First-principles data

ScMo2O7F [P2/c, monoclinic], at a temperature of 300 K by r2SCAN -> lattice thermal conductivity 5.1 W/mK, isotopically pure lattice thermal conductivity 5.2 W/mK, κL at 100 nm grain size 4.0 W/mK, lattice thermal diffusivity αL 2.2 mm²/s, volumetric specific heat at constant volume 2.34 MJ/(m³ K), anharmonic phonon line width in % of frequency (heat-capacity-weighted average) 2.1
Rh2O3(II)-type Fe2O3 [Pbcn], at 300 K by r2SCAN+U -> lattice thermal conductivity 8.7 W/mK, isotopically pure lattice thermal conductivity 8.8 W/mK, κL at 100 nm grain size 5.9 W/mK, lattice thermal diffusivity αL 2.7 mm²/s, volumetric specific heat at constant volume 3.24 MJ/(m³ K), anharmonic phonon line width in % of frequency (heat-capacity-weighted average) 2.3 [experiment: Fe2O3 (haematite, R-3c): thermal conductivity = 11.3 W/(m K) (polycrystal, 298 K)]
AgCu2SbSe4 [I-42m, tetragonal], at a temperature of 300 K by r2SCAN -> lattice thermal conductivity 1.2 W/mK, isotopically pure lattice thermal conductivity 1.2 W/mK, κL at 100 nm grain size 0.85 W/mK, lattice thermal diffusivity αL 0.74 mm²/s, volumetric specific heat at constant volume 1.65 MJ/(m³ K), anharmonic phonon line width in % of frequency (heat-capacity-weighted average) 6.8
Gd3CuGeS7 [P63, hexagonal], at a temperature of 600 K by r2SCAN -> a-axis lattice thermal conductivity 1.1 W/mK, lattice thermal conductivity along [010] 1.1 W/mK, c-axis phonon thermal conductivity kph 1.1 W/mK
AgZn2MnSe4 [I-42m, tetragonal], at a temperature of 300 K by r2SCAN (remark: metallic, and in good metals electrons carry most of the heat; the lattice part leaves out scattering by electrons, so may be too high) -> lattice thermal conductivity 2.9 W/mK, isotopically pure lattice thermal conductivity 2.9 W/mK, κL at 100 nm grain size 1.6 W/mK, lattice thermal diffusivity αL 1.7 mm²/s, volumetric specific heat at constant volume 1.66 MJ/(m³ K), anharmonic phonon line width in % of frequency (heat-capacity-weighted average) 2.4
CoPt3O8 [R-3m, rhombohedral], at a temperature of 300 K by r2SCAN+rVV10 -> lattice thermal conductivity 94 W/mK, isotopically pure lattice thermal conductivity 96 W/mK, κL at 100 nm grain size 32 W/mK, lattice thermal diffusivity αL 37 mm²/s, volumetric specific heat at constant volume 2.53 MJ/(m³ K), anharmonic phonon line width in % of frequency (heat-capacity-weighted average) 0.26
cotunnite HfO2, at a temperature of 300 K by r2SCAN -> a-axis lattice thermal conductivity 8.0 W/mK, lattice thermal conductivity along [010] 8.8 W/mK, c-axis phonon thermal conductivity kph 6.2 W/mK [experiment: HfO2 (phase not stated): thermal conductivity = 1.7 W/(m K) (typical insulator ceramic), thermal conductivity = 1.67 W/(m K) (311 K)]
Rb4La3CeSe8 [R-3m], at 600 K by r2SCAN+rVV10 -> lattice thermal conductivity 1.4 W/mK, isotopically pure lattice thermal conductivity 1.4 W/mK, κL at 100 nm grain size 1.2 W/mK, lattice thermal diffusivity αL 1.2 mm²/s, volumetric specific heat at constant volume 1.23 MJ/(m³ K), anharmonic phonon line width in % of frequency (heat-capacity-weighted average) 3.3
Cu2MgO4 [I41/a, tetragonal], at a temperature of 600 K by r2SCAN -> a-axis lattice thermal conductivity 3.1 W/mK, lattice thermal conductivity along [010] 3.1 W/mK, c-axis phonon thermal conductivity kph 3.2 W/mK
NaCa3RuO6 [R-3c, rhombohedral], at a temperature of 300 K by r2SCAN -> lattice thermal conductivity 4.7 W/mK, isotopically pure lattice thermal conductivity 4.7 W/mK, κL at 100 nm grain size 3.7 W/mK, lattice thermal diffusivity αL 1.7 mm²/s, volumetric specific heat at constant volume 2.70 MJ/(m³ K), anharmonic phonon line width in % of frequency (heat-capacity-weighted average) 2.0
Ba2ZnSi2S7 [C2/c], at 600 K by r2SCAN+rVV10 -> lattice thermal conductivity 1.1 W/mK, isotopically pure lattice thermal conductivity 1.1 W/mK, κL at 100 nm grain size 0.83 W/mK, lattice thermal diffusivity αL 0.68 mm²/s, volumetric specific heat at constant volume 1.59 MJ/(m³ K), anharmonic phonon line width in % of frequency (heat-capacity-weighted average) 5.0
Ba5CaTe6 [C2/m], at 600 K by r2SCAN+rVV10 -> lattice thermal conductivity 1.7 W/mK, isotopically pure lattice thermal conductivity 1.7 W/mK, κL at 100 nm grain size 1.4 W/mK, lattice thermal diffusivity αL 1.7 mm²/s, volumetric specific heat at constant volume 1.00 MJ/(m³ K), anharmonic phonon line width in % of frequency (heat-capacity-weighted average) 3.8
Cu2ZnO4 [R3m, rhombohedral], at a temperature of 600 K by r2SCAN -> a-axis lattice thermal conductivity 7.9 W/mK, lattice thermal conductivity along [010] 7.9 W/mK, c-axis phonon thermal conductivity kph 7.3 W/mK
Ca2FeAlO5 [Ima2], at 300 K by r2SCAN+U -> a-axis lattice thermal conductivity 2.3 W/mK, lattice thermal conductivity along [010] 2.8 W/mK, c-axis phonon thermal conductivity kph 3.3 W/mK
K5AuO2Te [P4/mmm, tetragonal], at a temperature of 300 K by r2SCAN+rVV10 -> lattice thermal conductivity 1.8 W/mK, isotopically pure lattice thermal conductivity 1.9 W/mK, κL at 100 nm grain size 1.4 W/mK, lattice thermal diffusivity αL 1.4 mm²/s, volumetric specific heat at constant volume 1.33 MJ/(m³ K), anharmonic phonon line width in % of frequency (heat-capacity-weighted average) 3.0
YInTeSe [R3m, rhombohedral], at a temperature of 300 K by r2SCAN+rVV10 -> a-axis lattice thermal conductivity 1.1 W/mK, lattice thermal conductivity along [010] 1.1 W/mK, c-axis phonon thermal conductivity kph 0.55 W/mK
Ba2TaWO6 [Fm-3m, cubic], at a temperature of 600 K by r2SCAN+U -> lattice thermal conductivity 4.8 W/mK, isotopically pure lattice thermal conductivity 4.9 W/mK, κL at 100 nm grain size 3.9 W/mK, lattice thermal diffusivity αL 1.7 mm²/s, volumetric specific heat at constant volume 2.80 MJ/(m³ K), anharmonic phonon line width in % of frequency (heat-capacity-weighted average) 3.4
Fe3O2(PO4)2 [P21/c], at 600 K by r2SCAN+U -> lattice thermal conductivity 1.9 W/mK, isotopically pure lattice thermal conductivity 1.9 W/mK, κL at 100 nm grain size 1.8 W/mK, lattice thermal diffusivity αL 0.60 mm²/s, volumetric specific heat at constant volume 3.18 MJ/(m³ K), anharmonic phonon line width in % of frequency (heat-capacity-weighted average) 6.1
CrWF6 [R-3, rhombohedral], at a temperature of 300 K by r2SCAN+U -> a-axis lattice thermal conductivity 8.2 W/mK, lattice thermal conductivity along [010] 8.2 W/mK, c-axis phonon thermal conductivity kph 11 W/mK
Sr3(BO3)P [P63/mmc, hexagonal], at a temperature of 600 K by r2SCAN -> lattice thermal conductivity 1.6 W/mK, isotopically pure lattice thermal conductivity 1.6 W/mK, κL at 100 nm grain size 1.3 W/mK, lattice thermal diffusivity αL 0.80 mm²/s, volumetric specific heat at constant volume 1.97 MJ/(m³ K), anharmonic phonon line width in % of frequency (heat-capacity-weighted average) 5.2
FeVO4-II, at a temperature of 300 K by r2SCAN+U -> lattice thermal conductivity 11 W/mK, isotopically pure lattice thermal conductivity 11 W/mK, κL at 100 nm grain size 6.8 W/mK, lattice thermal diffusivity αL 4.2 mm²/s, volumetric specific heat at constant volume 2.54 MJ/(m³ K), anharmonic phonon line width in % of frequency (heat-capacity-weighted average) 1.8
CoNb2O6 [Pbcn, orthorhombic], at a temperature of 600 K by r2SCAN+U -> lattice thermal conductivity 3.1 W/mK, isotopically pure lattice thermal conductivity 3.1 W/mK, κL at 100 nm grain size 2.7 W/mK, lattice thermal diffusivity αL 0.92 mm²/s, volumetric specific heat at constant volume 3.35 MJ/(m³ K), anharmonic phonon line width in % of frequency (heat-capacity-weighted average) 4.6
PbBi2Nb2O9 [Cmc21, orthorhombic], at a temperature of 300 K by r2SCAN -> lattice thermal conductivity 1.3 W/mK, isotopically pure lattice thermal conductivity 1.3 W/mK, κL at 100 nm grain size 1.3 W/mK, lattice thermal diffusivity αL 0.55 mm²/s, volumetric specific heat at constant volume 2.39 MJ/(m³ K), anharmonic phonon line width in % of frequency (heat-capacity-weighted average) 6.7
Sr3DyRhO6 [R-3c, rhombohedral], at a temperature of 600 K by r2SCAN -> a-axis lattice thermal conductivity 2.2 W/mK, lattice thermal conductivity along [010] 2.2 W/mK, c-axis phonon thermal conductivity kph 3.8 W/mK